DFT results

crystal; symmetry; case; method; result
LaMg5Pd2; Immm; -; r2SCAN meta-GGA; "nearest neighbours (Mg–Pd) 2.68 Å; nearest neighbours (La–Pd) 3.17 Å"
SeS; P212121; -; HSE06 hybrid DFT; computed band gap 2.10 eV
InTe; R3m; -; r2SCAN meta-GGA; "powder d 45.2 pm/V; largest d with pump and harmonic polarised alike 65.6 pm/V; Miller ratio 0.105 pm/V"
B2 LaMg; -; -; r2SCAN meta-GGA; bulk modulus 34 GPa
fcc Al(100) on top of chalcopyrite-type CuPN2(101); -; -; r²SCAN+rVV10; "shortest distance across 1.89 Å; interface dipole -0.639 eV"
Hg3Cd4O6(OH)Cl; P21/c; -; r²SCAN+rVV10; net magnetic moment 0.00 μB per atom
Ca5Bi3O12; P-62m; (0001) slab, Ca5O6 termination above Bi3O6; r2SCAN meta-GGA; work function 2.68 eV
Cs2LiPuCl6; Fm-3m; -; r²SCAN+rVV10 shifted to the HSE06 gap; "refractive index at long wavelengths 1.67; electronic permittivity 2.78; refractive index at 589 nm 1.69; Abbe number 54; onset of direct absorption at 1 per μm 4.01 eV; computed onset above band gap 0.40 eV"
α-Li3BO3; -; electron transport; HSE06+SOC; "Seebeck coefficient at 300 K (doping 1e+18 per cm³) -453 μV/K; Seebeck coefficient at 300 K (doping 1e+19 per cm³) -259 μV/K; Seebeck coefficient at 300 K (doping 1e+20 per cm³) -96 μV/K"
Pb2MgTeO6; Fm-3m; -; r2SCAN meta-GGA; "electrons per atom (filled shells, Te 5p) 1.2; band centre from the valence band top (filled shells, Te 5p) -5.38 eV; electrons per atom (filled shells, O 2p) 5.1; band centre from the valence band top (filled shells, O 2p) -2.24 eV"
CdIn4As4S; R3m; -; r²SCAN+rVV10; "energy above hull 13 meV/atom; cohesive energy 3.16 eV/atom; density 5.44 g/cm³"
NaH6TeO6F; R3; -; r²SCAN+rVV10 shifted to the HSE06 gap; "onset of direct absorption at 1 per μm 6.22 eV; computed onset above band gap 0.21 eV; onset of direct absorption at 10 per μm 6.73 eV; direct absorption at 589 nm 0.00 per μm; efficiency of an ideal solar cell 0.5 μm thick by direct absorption 0.0 %"
Pt2Si; I4/mmm; +3.6% biaxial strain in the (100) plane, other dimensions held; r2SCAN meta-GGA; "density of states within about 0.2 eV of the Fermi level 0.244 states/eV per atom; mean Fermi velocity 11.09 10⁵ m/s; energy relative to the unstrained cell 53.39 meV/atom; mean in-plane stress, positive in tension 13.93 GPa"
rhombohedral FeF3; R-3c; -; r²SCAN+U; net magnetic moment 0.00 μB per atom
CuAg2Zn9; P-1; -; r2SCAN meta-GGA; volume 14.9 Å³ per atom
TaFeTe2; P3m1; spins up-up-down; rVV10; "lattice constant a 4.106 Å; lattice constant c 6.823 Å; density 8.202 g/cm³; mean distance to the nearest neighbour 2.570 Å"